DFT results

- CdNiGa₄O₈ [R3m, No. 160]: r²SCAN+U energy above hull 51 meV/atom, density 6.34 g/cm³
- C₁₃H₉N₃O₂ [P2₁, No. 4]: r²SCAN+rVV10 electrons per atom (filled shells, N 2p) 2.7, band centre from the valence band top (filled shells, N 2p) -5.96 eV
- Sc₂Mg₃Zn₂ [Cmmm, No. 65]: DFT-r2SCAN mean Bader charge (Sc) 1.31 e, mean Bader charge (Mg) 0.15 e, mean Bader charge (Zn) -1.54 e
- ZnAu2SiS4 [I-4]: DFT-r2SCAN density 6.27 g/cm³, energy above competing phases 151 meV/atom, cohesive energy 3.50 eV/atom
- SrPt₅Si₃ [Cmcm, No. 63]: DFT-r2SCAN resistivity times mean free path along worst axis 31.5 ×10⁻¹⁶ Ω m²
- CaIr₂P₂ [P3₂21, No. 154]: HSE06 + SOC undoped conductivity over relaxation time (a, 300 K) 5.7e-05 ×10¹⁸ per Ω m s, undoped conductivity over relaxation time (a, 600 K) 0.043 ×10¹⁸ per Ω m s, undoped conductivity over relaxation time (a, 900 K) 0.46 ×10¹⁸ per Ω m s, undoped conductivity over relaxation time (c, 300 K) 7.3e-05 ×10¹⁸ per Ω m s, undoped conductivity over relaxation time (c, 600 K) 0.061 ×10¹⁸ per Ω m s, undoped conductivity over relaxation time (c, 900 K) 0.72 ×10¹⁸ per Ω m s
- BaMgHgF₆ [Imma, No. 74]: r²SCAN shifted to the HSE06 gap onset of direct absorption at 1 per μm 5.21 eV, calculated onset above band gap 0.64 eV, onset of direct absorption at 10 per μm 5.76 eV, direct absorption at 589 nm 0.00 per μm, efficiency of an ideal solar cell 0.5 μm thick by direct absorption 0.0 %
- Hf₂InC MAX phase, neutral V(C), simulation box of 32 atoms: DFT-r2SCAN mean outward shift of the defect site's first shell of neighbours 0.071 Å, largest shift of a host atom 0.073 Å
- Bi₂OS₂(001) deposited on hafnium diselenide (0001): r²SCAN+rVV10 work of separation 0.297 J/m², shortest distance across 3.51 Å, interface dipole -7.7e-05 eV
- C₁₀H₁₂O₈ [P1̄, No. 2], pressure: 4 GPa: r²SCAN+D3(BJ) hole mass (harmonic mean over directions) 3.419 m_e
- Y₃ZnSi₂ [Pnma, No. 62]: DFT-r2SCAN plasma frequency 1.76 eV, rms Fermi velocity 2.52 ×10⁵ m/s, resistivity times mean free path 42.4 ×10⁻¹⁶ Ω m², lowest plasma frequency 1.30 eV, highest plasma frequency 2.43 eV, resistivity times mean free path along best axis 22.2 ×10⁻¹⁶ Ω m²
- InGaAl₂O₆ [R3m, No. 160]: evGW@r²SCAN calculated band gap 4.99 eV
- Sr3Ga3Ge2SbO14 [P321], at 600 K: DFT-r2SCAN cubic forces at classical thermal displacements percent of harmonic 22, four phonon percent of heat carrying phonons scattering 28, tunnelling percent of conductivity 53
- RbGd2CuS4 [Cmcm]: DFT-r2SCAN mean spins with what they induce (Gd) 7 μB
- Ba3Lu4O9 [R3], O vacancy, site 9b at 0.0 0.54 0.58, in the growth that favours it most: r²SCAN with HSE06 band edges (remark: further charges may be stable) formation energy with Fermi level at valence band top (charge +2) -6.05 eV, formation energy with Fermi level at valence band top (charge +1) -2.92 eV, formation energy with Fermi level at valence band top (charge 0) 1.00 eV
- V₉Sb₇O₃₂ [P1̄, No. 2]: r²SCAN+U energy above hull 4 meV/atom, density 5.80 g/cm³, formation energy with spin-orbit coupling -2.130 eV/atom